Q: What does DFT-r2SCAN give for Fr2CuF6 in I4/mmm?
A: The atomic volume is 21.1 Å3/atom.

Task: estimate the DFT-r2SCAN result for the (110) surface of SnGe2Se2Te in Cmc21 (17.1 Å film).
Answer: surface ionization potential (IP) 4.57 eV

Q: What does r²SCAN+rVV10 and r²SCAN give for tetradymite Bi2Te2S?
A: The αe is 0.328, the electron-polaron binding energy Eb is 6.8 meV, the electron-polaron mass m_pol is 0.12 m0, the hole–LO-phonon Fröhlich coupling αh is 0.458, the E_bind of the hole polaron is 9.5 meV and the effective mass of the hole polaron is 0.24 m0.

Task: estimate the DFT-r2SCAN result for InAlTe2 in C2/m, monoclinic.
Answer: theoretical minimum direct band gap 1.413 eV

Q: What does r²SCAN+rVV10 give for a statistically disordered mixed crystal of Zn(In0.75Al0.25)2Te4 in I-4, tetragonal?
A: The atomic volume is 32.6 Å3/atom.

Q: What does r²SCAN+rVV10 with HSE06 band edges give for In vacancy in AgCdInSe3 in Cm (in the growth that favours it most) (remark: further charges may be stable)?
A: The formation energy at the VBM for charge state +3 is 3.06 eV, the formation energy at the VBM for charge state +2 is 2.51 eV, the formation energy at the VBM for charge state +1 is 2.22 eV, the formation energy at the VBM for charge state -1 is 2.53 eV, the formation energy at the VBM for charge state -2 is 2.99 eV and the formation energy at the VBM for charge state -3 is 4.02 eV.

Q: What does PET-OMat-S (machine-learned potential) give for Ge4STe3 in C2/m?
A: The lowest ω_opt(Γ) (< 0 if imaginary) is -109.5 cm^-1.

Q: What does DFT-r2SCAN give for Pd14AgSn in P4/mmm, tetragonal?
A: The minimum Pd–Pd interatomic distance is 2.77 Å, the minimum palladium–silver bond distance d_min is 2.79 Å and the minimum palladium–tin bond distance d_min is 2.79 Å.

Q: What does DFT-r2SCAN give for Hg2CdZnS4 in I-42m?
A: The largest electro-optic tensor element rij is 11.1 pm/V, the maximum electro-optic figure of merit n³r is 215 pm/V and the maximum electro-optic figure of merit n³r/ε (ε along the field) is 13.6 pm/V.

Task: estimate the DFT-r2SCAN result for BeCuAgSnTe4 in I-4, tetragonal.
Answer: highest phonon frequency at q = 0 for the cell used in the calculation 423.6 cm^-1 and formation energy referenced to the I-4 phases of BeCu2SnTe4 and BeAg2SnTe4 3.564 meV/atom

Q: What does DFT-r2SCAN give for neutral Co on the Mn site in MnCoP6 in C2/m, monoclinic (32-atom cell)?
A: The density of electronic states g(E) within roughly 0.4 eV on either side of the Fermi level is 0.208 states/eV per atom, the spin polarization P close to the Fermi level is -86.51 %, the total magnetic moment per cell is 5.782 μ_B and the maximum local spin moment is 2.185 μ_B.

Q: What does r²SCAN+rVV10 give for C15H11BrO2S in P-1?
A: The C11 is 17.0 GPa, the C12 is 12.6 GPa, the C13 is 7.8 GPa, the C22 is 16.6 GPa, the C23 is 8.7 GPa and the C33 is 30.1 GPa.